First-principles data

When Hf4GaGe (P4/mcc) (spin-orbit: if heavy) is calculated with the bands' velocities (r2SCAN, with PBEsol's spin-orbit correction), the plasma energy in r2SCAN, with any correction for spin-orbit coupling is 3.50 eV.